First-principles data

Calculations on LiCaP in Pm with LAK yield a net moment per formula unit of 0.00 μB.
Calculations on Y4Pt in I-42d with r2SCAN yield a magnetic moment of 1.23 μB per formula unit.
Calculations on BaCu3PSe5 in P-1 with r2SCAN yield a magnetic moment per formula unit of 0.00 μB.
With r2SCAN+rVV10, we obtain for monoclinic Rb<sub>4</sub>Hg<sub>3</sub>Sn<sub>3</sub>F<sub>18</sub> in C2/m a total spin moment of 0.00 μB/formula unit.
With PBE, we obtain for rhombohedral CsTh<sub>3</sub>As<sub>4</sub> in R-3m a total magnetic moment of 0.00 μB/formula unit.
With WC, we obtain for tetragonal Fe<sub>3</sub>Pt<sub>2</sub>Pd<sub>5</sub> in P4/mmm (remark: another spin order may be lower) a magnetic moment of 11.01 μB per formula unit.
Calculations on KLiAl2Sb2 in P3m1 with r2SCAN yield a M<sub>tot</sub> per f.u. of 0.00 μ_B.
With optB86b-vdW, we obtain for AgFeSb in P4/nmm (remark: another spin order may be lower) a total magnetic moment of 2.38 μB per formula unit.
Calculations on trigonal MgPt<sub>2</sub>Al<sub>2</sub> in P-3m1 with PBE yield a magnetic moment of 0.00 μB/formula unit.
Calculations on DyRu2P2 in I4/mmm with r2SCAN (remark: other calculations of this phase find no net moment) yield a magnetic moment of 4.66 μB per formula unit.
With r2SCAN+rVV10, we obtain for hardystonite (Ca<sub>2</sub>ZnSi<sub>2</sub>O<sub>7</sub>) a total magnetic moment per formula unit of 0.00 μB.
Calculations on tetragonal TiTa<sub>2</sub>VC<sub>4</sub> in I4/mmm with r2SCAN yield a magnetic moment of 0.00 μB per formula unit.
Calculations on cubic PuRu in Pm-3m with PBEsol+SOC (remark: doubtful) yield a total magnetic moment of 3.83 μB/formula unit.
With revPBE, we obtain for orthorhombic Mn<sub>3</sub>PtPdNi in Pmm2 (remark: not the ground state) a M<sub>tot</sub> per f.u. of 13.36 μ_B.
With r2SCAN+U, we obtain for cubic Li<sub>3</sub>FeO<sub>4</sub> in I-43m a magnetic moment of 0.00 μB/formula unit.
With r2SCAN+rVV10, we obtain for rhombohedral Pt<sub>2</sub>Cu<sub>3</sub> in R-3m a magnetic moment per formula unit of 0.00 μB.
Calculations on tetragonal SrTeF<sub>6</sub> in P4/nmm with r2SCAN yield a magnetic moment per formula unit of 0.00 μB.
Calculations on orthorhombic SrCu<sub>7</sub>F<sub>12</sub> in Immm with r2SCAN+U yield a magnetic moment of 3.0 μB/formula unit.
With r2SCAN, we obtain for tetragonal AcPd<sub>2</sub>Cd<sub>2</sub> in I4/mmm a magnetic moment of 0.00 μB/formula unit.
Calculations on orthorhombic BaSrCa<sub>2</sub>Si<sub>2</sub> in Pmn2<sub>1</sub> with SCAN yield a total magnetization of 0.00 μB per formula unit.
Calculations on monoclinic HfTi<sub>2</sub>VO<sub>8</sub> in Cm with r2SCAN+rVV10 (remark: another spin order may be lower) yield a total magnetization of 1.00 μB per formula unit.
Calculations on KVHBP2O9 in P-1 with r2SCAN+U yield a net magnetic moment of 2.00 μB/formula unit.
Calculations on orthorhombic Zr<sub>2</sub>CoRuNi<sub>2</sub>Si<sub>4</sub> in C222 with optB88-vdW (remark: another spin order may be lower) yield a magnetic moment of 0.50 μB/formula unit.
With r2SCAN+U, we obtain for triclinic Fe<sub>9</sub>Ti<sub>7</sub>O<sub>24</sub> in P1 (remark: the magnetic order is undecided) a total magnetization of 28.0 μB per formula unit.